First-principles data

DFT-LDA run on Ti₄AuN₃ (P6₃/mmc), chlorine on the nitrogen site (ClN) (site 1 of 2), with 16.7% chlorine finished: DOS within ~0.4 eV of EF = 0.565 states/eV per atom
LAK run on ScSe₂ (P4/nmm) finished: DOS within ~0.4 eV of EF = 0.170 states/eV per atom
rVV10+SOC run on HfVS₄ (P3̄m1) finished: DOS within ~0.4 eV of EF = 0.427 states/eV per atom, largest on-site spin moment = 1.132 Bohr magnetons, largest orbital moment magnitude on any atom = 0.014 Bohr magnetons
GGA-PBEsol run on Zr3SnN (Cmcm), Ge substituting for Sn, 1 in 6 finished: DOS within ~0.4 eV of EF = 0.491 states/eV per atom
TASK run on Zr₃IrRhNiAl₃ (P3), neutral zirconium on the aluminum site (ZrAl), 27 atoms/cell finished: DOS within ~0.4 eV of EF = 0.480 states/eV per atom
HSE run on TaTi2Ni3Al18 (C2) finished: DOS within ~0.4 eV of EF = 0.288 states/eV per atom, ΔE_mix vs. C2 TiNiAl₆ and C2 TaNiAl₆ = 0.870 meV/atom
HISS+SOC run on Hf₂Nb₄CN₅ (P3m1) finished: DOS within ~0.4 eV of EF = 0.316 states/eV per atom
r²SCAN run on TaNb2N3 (P4/mmm) finished: DOS within ~0.4 eV of EF = 0.651 states/eV per atom, max. Γ phonon freq. (computed cell) = 673.9 cm-1
HSE run on Hf₃Sb (P1) finished: DOS within ~0.4 eV of EF = 0.464 states/eV per atom
r²SCAN run on IrRhCuSi (F-43m), Pd substituting for Cu, 1 in 8 finished: DOS within ~0.4 eV of EF = 0.477 states/eV per atom
GGA-PBEsol run on Pd₂AuCuSn₄ (P3̄m1) finished: DOS within ~0.4 eV of EF = 0.353 states/eV per atom
DFT-LDA run on In₅N₂PSbAs (Cm) finished: DOS within ~0.4 eV of EF = 0.133 states/eV per atom
vdW-DF-cx run on TiSi (titanium monosilicide) (Cmmm) finished: DOS within ~0.4 eV of EF = 0.614 states/eV per atom
HSE run on full-Heusler MnCo₂Si, sodium on the silicon site (NaSi), 1 in every 8 substituted finished: DOS within ~0.4 eV of EF = 0.446 states/eV per atom, spin polarization near EF = -26.73 %, cell spin magnetic moment = 44.23 Bohr magnetons, largest on-site spin moment = 3.625 Bohr magnetons
r²SCAN+D3(BJ)-ATM run on T′-lanthanum cuprate, B-on-Cu substitution, sublattice concentration 1/5 finished: DOS within ~0.4 eV of EF = 0.090 states/eV per atom
r²SCAN+SOC run on Sc₄BBrCl₄ (C2/m) finished: DOS within ~0.4 eV of EF = 0.374 states/eV per atom
GGA-PBEsol run on Sc₆IrAg₅ (C2/m), neutral scandium on the silver site (ScAg) (site 2 of 3), 36 atoms/cell finished: DOS within ~0.4 eV of EF = 0.944 states/eV per atom
vdW-DF3-opt1 run on CaRhP (P213) finished: DOS within ~0.4 eV of EF = 0.312 states/eV per atom
r²SCAN run on Ru₇Ir₃ (P6̄m2), iron on the ruthenium site (FeRu) (site 4 of 4), with 4.76% iron finished: DOS within ~0.4 eV of EF = 0.861 states/eV per atom, spin polarization near EF = 0.59 %, largest on-site spin moment = 2.970 Bohr magnetons
DFT-LDA run on D019 Ti₃In (P6₃/mmc), zirconium on the titanium site (ZrTi), 1 in every 18 substituted finished: DOS within ~0.4 eV of EF = 1.314 states/eV per atom
SOGGA run on AlInSe₂ (P4/mmm) finished: DOS within ~0.4 eV of EF = 0.450 states/eV per atom, max. Γ phonon freq. (computed cell) = 177.0 cm-1, ΔE_mix vs. Fm3̄m InSe and Fm3̄m AlSe = 50.98 meV/atom
r²SCAN+rVV10 run on TaNi6Zn (P-6m2) (remark: doubtful: the average over energy may be far from the value at the Fermi level itself, and can even change the other way) finished: DOS within ~0.4 eV of EF = 0.811 states/eV per atom
TPSS run on La₂RhPt₃Si₄ (P4̄m2) (remark: doubtful: the average over energy may be far from the value at the Fermi level itself, and can even change the other way) finished: DOS within ~0.4 eV of EF = 0.523 states/eV per atom
SCAN+rVV10 run on TiCu₂ (Cmcm), (010)-oriented surface, 9.0 Å thick finished: DOS within ~0.4 eV of EF = 0.605 states/eV per atom
r²SCAN run on LaY₂Ga₆ (P3̄1m), aluminum on the gallium site (AlGa), 1 in every 18 substituted finished: DOS within ~0.4 eV of EF = 0.404 states/eV per atom
HSE run on Co₄Ni₂AlIn₅ (I4/mmm) finished: DOS within ~0.4 eV of EF = 0.249 states/eV per atom
GGA-PBEsol run on V₅Au (P2/m) (remark: doubtful: it relaxed to a cell whose proportions differ from the given one's by over 8%) finished: DOS within ~0.4 eV of EF = 1.023 states/eV per atom, GH = 76.20 GPa, Hill-averaged Young's modulus = 203.2 GPa, Poisson's ratio (Hill) = 0.333, aggregate compressional wave velocity VP = 5.742 km s⁻¹, shear sound speed (polycrystalline) = 2.873 km s⁻¹
GGA-PBEsol run on Al₅InAs₆ (P3̄1m) finished: DOS within ~0.4 eV of EF = 0.320 states/eV per atom
r²SCAN run on LaScAl4 (F-43m), 1 + 1 superlattice finished: DOS within ~0.4 eV of EF = 0.567 states/eV per atom, GH = 44.96 GPa, Hill-averaged Young's modulus = 113.2 GPa, Poisson's ratio (Hill) = 0.259, aggregate compressional wave velocity VP = 5.902 km s⁻¹, shear sound speed (polycrystalline) = 3.366 km s⁻¹
r²SCAN+SOC run on SrMg₂Zn₂In₂ (R3̄m) finished: DOS within ~0.4 eV of EF = 0.281 states/eV per atom
GGA-PBEsol run on Co₄MnFe₃ (Im3̄m) finished: DOS within ~0.4 eV of EF = 0.664 states/eV per atom, spin polarization near EF = -31.38 %, GH = 114.3 GPa, Hill-averaged Young's modulus = 291.6 GPa, max. Γ phonon freq. (computed cell) = 324.9 cm-1, largest on-site spin moment = 2.950 Bohr magnetons
optB88-vdW run on YNi₂Zn₃ (P6/mmm), neutral zinc on the yttrium site (ZnY), 36 atoms/cell finished: DOS within ~0.4 eV of EF = 0.605 states/eV per atom